## Nb3AsTe3 [P63/m]
r2SCAN meta-GGA results
mean linear thermal expansion at 300 K: 10.4 ppm/K
mean linear thermal expansion from 300 to 1000 K: 11.0 ppm/K
fully quasi harmonic thermal expansion at 300 K: 11.0 ppm/K
electrons part of thermal expansion: 0.3 ppm/K
mean Gruneisen parameter at 300 K: 1.32
thermal pressure at 300 K: 2.1 MPa/K

## Heusler Ru₂MnGa
r2SCAN meta-GGA results
mean linear thermal expansion at 300 K: 9.1 ppm/K
mean linear thermal expansion from 300 to 1000 K: 9.9 ppm/K
fully quasi harmonic thermal expansion at 300 K: 9.6 ppm/K
electrons part of thermal expansion: 0.2 ppm/K
mean Gruneisen parameter at 300 K: 2.05
thermal pressure at 300 K: 6.0 MPa/K

## B [Pnnm]
r2SCAN meta-GGA results
mean linear thermal expansion at 300 K: 4.6 ppm/K
mean linear thermal expansion from 300 to 1000 K: 7.5 ppm/K
fully quasi harmonic thermal expansion at 300 K: 4.6 ppm/K
mean Gruneisen parameter at 300 K: 1.11
thermal pressure at 300 K: 3.0 MPa/K
zero point swelling: 1.33 % of volume
measured: B (phase not stated): linear thermal expansion coefficient = 5 10⁻⁶/K (273 to 373 K); B (β, R-3m): Grüneisen parameter = 1 (high-temperature limit, thermal expansion data)